Computed values

formula	symmetry	system	functional	CBM depth below vacuum [eV]
Sr₂Mg(BO₃)₂	C2/m	(201̄) surface plane, outermost layer BO, subsurface Sr, from the bulk band edges	r2SCAN meta-GGA	0.55
CaTiF₆	C2/m	(100) surface plane, 12.3 Å thick film	HISS	3.93
chalcopyrite ZnSnN₂	-	(001) surface plane, outermost layer Sn (out of ZnSn), subsurface 2 N, from the bulk band edges	r2SCAN meta-GGA	4.89
SrCaCrF₇	Pnma	(001) surface plane, outermost layer Ca, subsurface 2 F, from the bulk band edges	r2SCAN+U	1.14